DFT-HSE06 gives Pd incorporated on the Zr site in amorphous O0.6667Zr0.3333 (mean over sites) (remark: this method missed its lab check; a learned potential made the glass) a vertical transition level (-4 → -3) relative to the valence band maximum of 2.38 eV and an E_CBM − ε_vert(-4→-3) of 2.83 eV.

DFT-r2SCAN predicts that orthorhombic ScW6Mo5 intermetallic (Immm, orthorhombic) has a width of the hyperbolic region of 0.00 eV and a mean imaginary dielectric constant ε₂ due to interband transitions at wavelengths of 800 to 2500 nm of 46.

DFT-HSE06 gives Se on Si's site in amorphous SiO2 (remark: this method missed its lab check; a learned potential made the glass; HSE06 spreads holes too much in silica) a std. dev. over sites, vertical level vs. VBM, +2 → +1 of 0.53 eV, a std. dev. over sites, vertical level vs. VBM, +1 → 0 of 0.20 eV, a std. dev. over sites, vertical level vs. VBM, 0 → +1 of 0.28 eV and a std. dev. over sites, vertical level vs. VBM, -1 → 0 of 0.63 eV.

DFT-HSE06 predicts that F on O's site in PKU-5 (Al4B6O15) (site 9b at 0.17 0.8 0.9) has a (1-/1+) transition level above the valence band of 4.93 eV and a (1-/1+) transition level below the conduction band of 2.83 eV.

DFT-r2SCAN gives TaW7 (Im-3m) a principal component of the electric field gradient at the tantalum site of 0.00 ×10²¹ V/m².

DFT-r2SCAN gives Sc5SiTe4 (I4/m) (+4.5% biaxial strain in the (001) plane, other dimensions held) a theoretical energy gap of 0.0 eV.

DFT-HSE06 predicts that monoclinic Nb4OTe9I4 (C2/c, monoclinic) has a theoretical energy gap of 0.9 eV.

r2SCAN+rVV10 predicts that amorphous Si0.5Al0.29B0.21O1.75 (remark: a learned potential made the glass) has an average Al Born effective charge Z* of 2.67 e, an average B Born effective charge Z* of 2.20 e, an average O Born effective charge Z* of -1.61 e and an average Si Born effective charge Z* of 3.16 e.

rSCAN gives monoclinic Ru2Co2Al7 intermetallic (C2/m, monoclinic) an electronic DOS in a window of about ±0.4 eV centered on the Fermi energy of 0.530 states/eV per atom.

DFT-r2SCAN predicts that monoclinic Ba2Zn3Al intermetallic (Cm, monoclinic) has a reflectivity for light of wavelength 450 nm of 48 %, a reflectivity for light of wavelength 550 nm of 50 %, a reflectivity for light of wavelength 633 nm of 53 % and a reflectivity for light of wavelength 650 nm of 54 %.

DFT-r2SCAN gives Zr4TaN4 (I4/m) a d_NN(Ta–N) of 2.20 Å and a d_NN(Zr–N) of 2.23 Å.

r2SCAN+rVV10 gives orthorhombic Ta7Mo intermetallic (Cmmm, orthorhombic) a volume per atom of 18 Å³/atom.